## CaZn2O3 (P3m1)
PBEsol results
cell volume: 81.02 Å³
number of formula units Z: 1

## VBiSrO5 (P-1)
PBEsol results
cell volume: 250.4 Å³
number of formula units Z: 2

## ReW3 (Pm-3n)
PBEsol results
cell volume: 124.4 Å³
number of formula units Z: 2

## In7GaTeSe7 (P3m1)
PBE+D3(BJ) results
cell volume (16 atoms): 469.9 Å³

## Bi4Sb4S6TeSe5 (Pm)
rev-vdW-DF2 results
cell volume: 541.2 Å³
number of formula units Z: 1

## MgCdS2 (R3m)
LDA results
cell volume (hexagonal axes): 275.7 Å³
number of formula units Z: 3

## KMgCdInSe2S2 (C2)
r²SCAN results
cell volume: 450.1 Å³
number of atoms in the cell: 16

## WCu2O4 (P2/c)
r²SCAN results
cell volume (28 atoms): 352.2 Å³

## La4Ga2Si3Ge3 (C2)
r²SCAN results
cell volume: 551.0 Å³
number of formula units Z: 2

## NiPdFe2 (I4/mmm)
r²SCAN results
cell volume (Z = 2): 99.69 Å³

## InZnPdSc (F-43m)
r²SCAN results
cell volume: 280.5 Å³
number of formula units Z: 4

## Al15Mg2La2 (R-3m)
r²SCAN results
cell volume (hexagonal axes, 57 atoms): 1073 Å³

## Si7C (Amm2)
PBEsol results
cell volume (16 atoms): 276.4 Å³
volume per atom: 17.27 Å³

## Ga2InBAs3P (Cm)
PET-OMAD-S (machine-learned potential) results
cell volume: 333.4 Å³
number of formula units Z: 2

## FeGe3O8 (Cmmm)
r2SCAN+U results
cell volume (Z = 2): 228.2 Å³

## TiO2 (titanium dioxide) (P42/nmc)
r²SCAN results
cell volume: 59.03 Å³
number of atoms in the cell: 6

## Ba3SiO (Pm-3m)
MACE-MPA-0 (machine-learned potential) results
cell volume: 155.5 Å³
number of atoms in the cell: 5

## Al4Pt2La3 (C2/m)
r²SCAN results
cell volume: 427.0 Å³
number of formula units Z: 2

## ZnCdSe2 (Cm)
PET-OMAD-S (machine-learned potential) results
cell volume (16 atoms): 402.3 Å³

## Al4Ag5 (I4/mmm)
EAM (force field) results
cell volume (18 atoms): 300.7 Å³
volume per atom: 16.70 Å³

## CTe2 (Ibam)
rVV10 results
cell volume (Z = 4): 398.1 Å³

## Pb2GeSSe5 (P3m1)
r2SCAN+rVV10 results
cell volume (9 atoms): 214.3 Å³
volume per atom: 23.81 Å³

## B2 ScPt (Pm-3m)
PBE results
cell volume: 36.02 Å³
number of atoms in the cell: 2

## Pd (palladium)
PBEsol results
cell volume: 58.11 Å³
number of atoms in the cell: 4

## gamma-titanium aluminide (P4/mmm)
OFR2 results
cell volume (Z = 1): 31.72 Å³

## Sr6Pb12O4H4S15Br2 (C2/m)
vdW-DF3-opt2 results
cell volume (86 atoms): 2080 Å³

## Zn2Hg2MgTe5 (I-4m2)
PBEsol results
cell volume: 631.1 Å³
number of formula units Z: 2
volume per atom: 31.56 Å³

## NaSrPbNbO6 (F-43m)
BEEF-vdW results
cell volume: 569.4 Å³
number of atoms in the cell: 40

## Al2GaP2Sb (Imm2)
PET-OMAD-S+D3(BJ) (machine-learned potential) results
cell volume (Z = 2): 266.7 Å³
volume per atom: 22.23 Å³

## RuZr2Si2 (Immm)
PET-OMat-S (machine-learned potential) results
cell volume: 168.5 Å³
number of atoms in the cell: 10

## CuAcTeO6 (P312)
PBEsol results
cell volume (9 atoms): 124.4 Å³
volume per atom: 13.83 Å³

## Rb2TeSOF4 (Cm)
r²SCAN results
cell volume: 363.3 Å³
number of formula units Z: 2